Computed values

formula; symmetry; system; functional; result
Sr2MoAlO6; Fm-3m; Ta substitutional on Mo, 1/4 substitution; PBEsol+DMFT; "highest long-lived on-site d-electron moment in the paramagnetic (PM) phase 0.757 μB; largest instantaneous d-shell magnetic moment 1.664 μB"
L12 TiAl3; Pm-3m; -; PBEsol+DMFT; "highest long-lived on-site d-electron moment in the paramagnetic (PM) phase 0.170 μB; largest instantaneous d-shell magnetic moment 1.655 μB; quasiparticle mass renormalization 1.130"
Mg3Cu3S4Te2; P3m1; -; PBEsol+DMFT; "highest long-lived on-site d-electron moment in the paramagnetic (PM) phase 0.036 μB; largest instantaneous d-shell magnetic moment 0.430 μB; quasiparticle mass renormalization 1.013"
Ba3V4O13; C2/c; H substitutional on O (site 1 of 7), 1/26 substitution; PBEsol+DMFT; "highest long-lived on-site d-electron moment in the paramagnetic (PM) phase 0.461 μB; largest instantaneous d-shell magnetic moment 1.552 μB"
WV3S8; P-6m2; -; PBEsol+DMFT; "highest long-lived on-site d-electron moment in the paramagnetic (PM) phase 0.468 μB; largest instantaneous d-shell magnetic moment 1.809 μB; quasiparticle mass renormalization 1.471"
MoBiO4; Pnc2; -; PBEsol+DMFT; "highest long-lived on-site d-electron moment in the paramagnetic (PM) phase 0.796 μB; largest instantaneous d-shell magnetic moment 1.650 μB"
inverse Heusler Mn2CoGa; -; (1 1 0) surface, film thickness 4.0 Å; PBEsol+DMFT; "highest long-lived on-site d-electron moment in the paramagnetic (PM) phase 3.833 μB; largest instantaneous d-shell magnetic moment 3.931 μB"
Ca2PdNiZn; Imm2; at 20 GPa; PBEsol+DMFT; "highest long-lived on-site d-electron moment in the paramagnetic (PM) phase 0.016 μB; largest instantaneous d-shell magnetic moment 0.810 μB; quasiparticle mass renormalization 1.030"
TaCo7; Fm-3m; -; PBEsol+DMFT; "highest long-lived on-site d-electron moment in the paramagnetic (PM) phase 0.807 μB; largest instantaneous d-shell magnetic moment 1.668 μB; quasiparticle mass renormalization 1.930"
CuGeF6; P-31c; -; PBEsol+DMFT; "highest long-lived on-site d-electron moment in the paramagnetic (PM) phase 0.962 μB; largest instantaneous d-shell magnetic moment 0.982 μB"
TiPtGe; P4/nmm; under biaxial strain of +0.75% in the (001) plane; PBEsol+DMFT; "highest long-lived on-site d-electron moment in the paramagnetic (PM) phase 0.034 μB; largest instantaneous d-shell magnetic moment 1.564 μB; quasiparticle mass renormalization 1.081"
Heusler FeCo2Ge; Fm-3m; Ga substitutional on Co, 1/16 substitution; PBEsol+DMFT; "highest long-lived on-site d-electron moment in the paramagnetic (PM) phase 2.559 μB; largest instantaneous d-shell magnetic moment 2.748 μB"